According to r²SCAN+rVV10 with HSE06 band edges, tetragonal Ca2ZnN2(001) grown on monoclinic HfZrO4(001) [ferroelectric hafnia (100)] has a VBO (film − the substrate) of 3.25 eV and a CBO (film − the substrate) of -0.870 eV. At the r²SCAN+rVV10 with HSE06 band edges level, tetragonal BAsO4(100) grown on rhombohedral CaCN2(01-12) shows a VBO (film − the substrate) of -4.12 eV and a CBO (film − the substrate) of -2.23 eV. According to r²SCAN+rVV10 with HSE06 band edges, Pnma LaLuO3(100) on F-43m ScNiSb(110), fit 2 has a VBO (film − the substrate) of -3.49 eV and a CBO (film − the substrate) of 2.71 eV. At the r²SCAN+rVV10 with HSE06 band edges level, anti-Ruddlesden-Popper Ca4P2O(001) grown on cubic YNiBi(110), lattice match 2 shows a VBO (film − the substrate) of -1.09 eV and a CBO (film − the substrate) of 0.730 eV.